Simulation summary

| Crystal | Space group | System | Method | Calculated bandgap energy [eV] | expt. |
|---|---|---|---|---|---|
| Ag4HgGe2S7 | Cc | - | hybrid DFT (HSE06) | 1.66 | - |
| ScMn3Rh3P4 | P-6m2 | - | DFT (r2SCAN) | 0.00 | - |
| Sr8Rh3RuO16 | I-4 | - | hybrid DFT (HSE06) | 0.82 | - |
| Sn2As2Te5 | P-3m1 | -1.5% isotropic strain within the (0001) plane | TASK | 0.24 | - |
| Cs2HgPb | Cmcm | - | hybrid DFT (HSE06) | 0.71 | - |
| Pd9AlIn2 | Immm | - | AM05 | 0.00 | - |
| Ta2NbSe2S4 | Cm | - | r2SCAN+rVV10 | 0.00 | - |
| NbI5 | P-1 | lattice parameters and atomic positions from r2SCAN+rVV10 | G0W0 from r2SCAN | 1.66 | NbI5 (phase not stated): band gap 1.0 eV |
| TiAgZnSn | P4mm | - | hybrid DFT (HSE06) | 0.00 | - |
| Cs2RuF2I2Br2 | Fmmm | - | hybrid DFT (HSE06) | 2.18 | - |
| ZrAuCuAl | F-43m | - | hybrid DFT (HSE06) | 0.00 | - |
| La2PtGe3 | Pmm2 | - | r2SCAN+SOC | 0.00 | - |
| Cs2Rb5Au3O2 | I4/mmm | - | hybrid DFT (HSE06) | 1.32 | - |
| Cs3TaS2Se2 | Fmm2 | -2% isotropic strain within the (001) plane | hybrid DFT (HSE06) | 3.43 | - |
| BaRuGe | P4/nmm | - | hybrid DFT (HSE06) | 0.00 | - |
| GaIn4P2As3 | Imm2 | +3% biaxial (001) strain at constant perpendicular cell length | DFT (LDA) | 0.00 | - |
| Ba2AsTaO6 | Fm-3m | - | LAK | 2.74 | - |
| Cu2SiO3 | Cmc21 | -0.8% biaxial strain in the (100) plane | mBEEF | 1.61 | - |
| Na4Rh3IrS8 | R-3m | - | hybrid DFT (HSE06) | 1.89 | - |
| corundum-type In2O3 | R-3c | - | hybrid DFT (HSE06) | 2.73 | band gap 3.0 eV (corundum type, approximate) |
| Bi4Co6O19 | R3 | - | hybrid DFT (HSE06) | 0.00 | - |
| K3ZnH5 | I4/mcm | - | hybrid DFT (HSE06) | 4.81 | - |
| Ba5BiSbO2 | P4/mmm | - | hybrid DFT (HSE06) | 0.82 | - |
| TiPt3Au2 | Cmmm | - | BEEF-vdW | 0.00 | - |
| In3O3F2 | C2/m | - | hybrid DFT (HSE06) | 2.77 | - |
| cubic BaFeO3 | Pm-3m | -1.2% isotropic strain within the (111) plane | HISS | 0.00 | - |
| La6IrCo | P-1 | - | hybrid DFT (HSE06) | 0.00 | - |
| Tl2AuCl4 | P4/mmm | - | hybrid DFT (HSE06) | 1.75 | - |
| V4InGaC2 | P-6m2 | 1 + 1 superlattice | WC | 0.00 | - |
| FrNa2NbO4 | I-42m | - | hybrid DFT (HSE06) | 5.01 | - |
| LaZrBiO6 | P312 | - | HLE17 | 2.17 | - |
| Sr3Ni2O6 | I4/mmm | - | hybrid DFT (HSE06) | 0.00 | - |